First-principles data

orthorhombic Zr₃SnS₈ (Imm2)
functional: rev-vdW-DF2
volume of the unit cell (24 atoms): 534.1 Å³

monoclinic C₄H₄N₈ (P2₁/c)
functional: rVV10
volume of the unit cell: 324.7 Å³
number of formula units Z: 2